{"compound": "Ca₂SSe", "space_group": "No. 187", "method": "PET-OMat-S (machine-learned potential)", "unit cell volume [Å³]": 121.6, "number of formula units Z": 1}
{"compound": "2H-AlP", "method": "PBE", "volume of the unit cell (Z = 2) [Å³]": 83.44}
{"compound": "Pd5Ag2Te", "space_group": "I4mm", "method": "vdW-DF-C09", "unit cell volume [Å³]": 259.8, "number of atoms in the cell": 16}
{"compound": "Nb₂S", "space_group": "No. 129", "method": "r2SCAN+rVV10", "conventional cell volume (6 atoms) [Å³]": 102.9, "volume per atom [Å³]": 17.15}
{"compound": "ordered Mg₀.₅Zn₀.₅Te", "space_group": "No. 122", "method": "r2SCAN", "volume of the unit cell [Å³]": 498.1, "number of atoms in the cell": 16}
{"compound": "SrNdON", "space_group": "P21/c", "method": "PBE", "cell volume (Z = 4) [Å³]": 282.1}
{"compound": "Ba₂PtPd", "space_group": "No. 11", "method": "SG4", "cell volume V (Z = 2) [Å³]": 227.3, "volume per atom [Å³]": 28.41}
{"compound": "MnCuGe", "space_group": "No. 63", "method": "r2SCAN", "volume of the conventional unit cell (Z = 4) [Å³]": 166.2}
{"compound": "CuGa₅Te₈", "space_group": "No. 5", "method": "r2SCAN+rVV10", "unit cell volume [Å³]": 832.2, "number of formula units Z": 2}
{"compound": "SrPdO₃", "space_group": "No. 63", "method": "SevenNet-0+D3(BJ) (machine-learned potential)", "remark": "doubtful: it relaxed to a cell whose proportions differ from the given one's by over 8%", "unit cell volume (20 atoms) [Å³]": 244.8, "volume per atom [Å³]": 12.24}
{"compound": "ZnTiN₂", "space_group": "No. 156", "method": "LDA", "volume of the conventional unit cell [Å³]": 40.46, "number of formula units Z": 1}
{"compound": "EuRh₆Si₄", "space_group": "No. 187", "method": "r2SCAN", "unit cell volume [Å³]": 160.2, "number of formula units Z": 1}
{"compound": "AgAsTeO₆", "space_group": "No. 74", "method": "r2SCAN", "volume of the conventional unit cell [Å³]": 475.2, "number of formula units Z": 4, "volume per atom [Å³]": 13.20}
{"compound": "La2Au4Al3Ge", "space_group": "P-4m2", "method": "r2SCAN", "volume of the conventional unit cell (Z = 1) [Å³]": 208.5}
{"compound": "YCdInO₄", "space_group": "No. 160", "method": "PBEsol", "unit cell volume (hexagonal axes) [Å³]": 314.6, "number of atoms in the cell": 21}
{"compound": "Rb₂H₂S", "space_group": "No. 15", "method": "PBEsol", "unit-cell volume [Å³]": 452.6, "number of atoms in the cell": 20}
{"compound": "TiN", "method": "RPBE", "cell volume V (Z = 4) [Å³]": 78.20, "volume per atom [Å³]": 9.776}
{"compound": "Ag2CaPbBr6", "space_group": "R3", "method": "vdW-DF", "cell volume V (hexagonal axes) [Å³]": 1017, "number of formula units Z": 3}
{"compound": "rocksalt ScAs", "space_group": "No. 225", "method": "AM05", "unit-cell volume (8 atoms) [Å³]": 158.8, "volume per atom [Å³]": 19.85}
{"compound": "La₃AuO₆", "space_group": "No. 10", "method": "r2SCAN", "unit-cell volume (Z = 1) [Å³]": 155.4, "volume per atom [Å³]": 15.54}
{"compound": "Y₃Mg₂NbN₆", "space_group": "No. 12", "method": "r2SCAN", "cell volume [Å³]": 301.7, "number of formula units Z": 2, "volume per atom [Å³]": 12.57}
{"compound": "Hf₂Ta₃Si₄", "space_group": "No. 14", "method": "r2SCAN", "cell volume [Å³]": 292.3, "number of atoms in the cell": 18}
{"compound": "NiPdO₄", "space_group": "No. 43", "method": "r2SCAN+rVV10", "unit cell volume (48 atoms) [Å³]": 451.7}
{"compound": "Ag2CuSbSe4", "space_group": "I-42m", "method": "r2SCAN", "cell volume (16 atoms) [Å³]": 412.4, "volume per atom [Å³]": 25.77}